DFT results

We ran r2SCAN on hexagonal La2Mn3Cu9As7 (P-6, no. 174) and found that its conventional cell volume is 342.1 Å³, its number of formula units Z is 1 and its volume per atom is 16.29 Å³.
When monoclinic BaSrPtO3 (C2/m, no. 12) is calculated with r2SCAN, the conventional cell volume (Z = 4) is 394.8 Å³ and the volume per atom is 16.45 Å³.